Computed values

Calculations on YV5Co3 (Pmm2) with r2SCAN yield an E_form of -0.11 eV atom⁻¹.
Calculations on CeScBr6 (P-31m) with r2SCAN+rVV10 yield an E_form of -1.96 eV atom⁻¹.
With r2SCAN, we obtain for V4NiRh4 (I4/mmm) an E_form of -0.33 eV atom⁻¹.
Calculations on SnGe4Pb7 (P3m1) with LDA yield an E_form of 0.21 eV atom⁻¹.
With r2SCAN+U, we obtain for Cu2CoB2O6 (P21/c) an E_form of -1.74 eV atom⁻¹.
Calculations on Ag2SrSnSe4 (I-42m) with PET-MAD-S 1.6 (machine-learned potential) yield an E_form of -0.81 eV atom⁻¹.
Calculations on SrAgIn3 (Cmcm) with r2SCAN yield an E_form of -0.42 eV atom⁻¹.
Calculations on NiSiP (F-43m) with RPA@r2SCAN yield an E_form of -0.04 eV atom⁻¹.